## Ba2PtCmO6 (Fm-3m)
r²SCAN results
mean atomic volume: 15.0 Å^3/atom

## CdTa₄C₂As (P6̄m2)
SevenNet-0 (machine-learned potential) results
bulk elastic modulus: 176 GPa

## FeMn₂F₆ (P4₂/mnm)
r2SCAN+U results
electron band mass: 0.53 mₑ

## IrNi₂AgO₆ (R3)
r2SCAN+U results
mean atomic volume: 10.8 Å^3/atom

## NaLi3Be2F8 (Pmma), (011) surface
r²SCAN results
γ_surf: 0.38 J/m2

## TlTaSe3 (Pnma), (001) surface, 14.7 Å film
HSE06 results
calculated energy gap: 0.93 eV

## OsSc₃C₄ (C2/m)
r2SCAN + SOC results
remark: The undoped crystal's own electrons and holes change the coefficient by 10 μV/K or more up to 10²¹ per cm³ at 300 K, up to 10²¹ at 600 K and up to 10²¹ at 900 K, and the second set's often at heavier doping and lower temperature too. Those values hang on the overlap, and on giving electrons and holes the same relaxation time. r2SCAN can close a real gap. HSE06 gives these bands no gap
intrinsic electron or hole concentration at 300 K: 1.3e+21 cm^-3
intrinsic electron or hole concentration at 600 K: 1.4e+21 cm^-3
intrinsic electron or hole concentration at 900 K: 1.6e+21 cm^-3

## EuCa₂BaSb₂O (I4mm)
r2SCAN+rVV10 results
heat of formation: -1.90 eV/atom

## C₁₇H₁₅CdNO₆ (C2/c)
r2SCAN+rVV10 results
energy above the convex hull: 193 meV per atom
cohesive energy Ec: 5.06 eV/atom
ρ: 1.96 g/cc

## C13H14N2O6S (P-1)
r2SCAN+rVV10 results
hole effective mass at 23° from the normal to the ac plane: 6.6 mₑ
effective mass of holes at an angle of 10° to [111]: 14 mₑ

## AlCd₂AgTe₄ (I4̄2m)
AMSET without the carriers' screening of phonons (r2SCAN's bands fitted to HSE06's, with spin-orbit coupling) results
AMSET thermopower at n = 10¹⁹ cm⁻³ and T = 900 K: -195 uV/K
Fröhlich scattering rate for electrons in the pristine material at 900 K: 90.2 per ps
ratio of POP to total scattering rate for electrons in the pristine crystal at T = 900 K: 91 %

## witherite (BaCO₃)
r²SCAN results
energy above the convex hull: 0.0 meV per atom
cohesive energy Ec: 6.09 eV/atom
ρ: 4.30 g/cc
lab value: density = 4.3 g/cm³ (288 K)

## Rb4NaGeO3(NH)(NH2) (P-1)
r²SCAN results
ρ: 3.60 g/cc
formation energy with respect to competing phases: 20 meV per atom
cohesive energy Ec: 3.41 eV/atom

## Hg₂RbO₂ (P1̄)
r²SCAN results
closest Hg–O contact distance: 2.01 Å
closest Rb–O contact distance: 2.73 Å

## hexagonal NbN (101̄0) on a LaOBr (001) substrate
r2SCAN+rVV10 results
shortest distance across the interface: 3.38 Å
interface dipole barrier: 0.52 eV

## GeSe (P3m1), in the unit cell of GeS
r2SCAN+rVV10 results
remark: doubtful: it relaxed to a cell whose proportions differ from the given one's by over 8%
frequency of the lowest Γ-point optical mode (negative values denote imaginary frequencies): 200.8 cm-1

## Ag₂RbSbS₄ (P3₂21)
AM05 results
calculated energy gap: 0.59 eV

## Au₃Cu₉Pd₂ (I4/mmm)
SevenNet-l3i5 (machine-learned potential) results
heat of formation: 0.04 eV/atom

## MgRhF6 (R-3)
PBEsol+DMFT results
largest screened d-shell local moment in the paramagnetic phase: 0.920 μ_B
max. instantaneous d moment: 1.342 μ_B

## Cu₃AsS₃Se (Aem2)
r²SCAN results
ρ: 4.844 g/cc
average distance from each atom to its closest neighbor: 2.278 Å
unit-cell edge length a: 7.575 Å
lattice constant b: 7.505 Å
c lattice constant: 10.63 Å

## Tl₉Pd₁₃ (P3̄m1)
r²SCAN results
n(Pd 4d) per atom summed over filled states: 9.3
palladium 4d band centre (filled states only, Fermi level at zero): -2.70 eV
n(Tl 6s) per atom summed over filled states: 1.3
thallium 6s band centre (filled states only, Fermi level at zero): -6.87 eV
n(Tl 6p) per atom summed over filled states: 1.8
thallium 6p band centre (filled states only, Fermi level at zero): -3.35 eV

## ZnK₂GeO₄ (Pca2₁)
r²SCAN results
energy above the convex hull: 0.0 meV per atom
cohesive energy Ec: 4.18 eV/atom
ρ: 3.84 g/cc

## RhPS₄ (P1̄)
r2SCAN+rVV10 results
vibrational Helmholtz free energy at 50 K: 51 meV per atom
vibrational Helmholtz free energy at 100 K: 48 meV per atom
vibrational Helmholtz free energy at 200 K: 35 meV per atom
vibrational Helmholtz free energy at 298 K: 14 meV per atom
vibrational Helmholtz free energy at 600 K: -92 meV per atom
vibrational Helmholtz free energy at 1000 K: -289 meV per atom

## GaNb₆Ti₂B₇ (Fmm2), intermediate pair
r²SCAN results
unit-cell edge length a: 6.675 Å
lattice constant b: 12.78 Å
c lattice constant: 17.74 Å
shortest Ga–Ga distance: 3.020 Å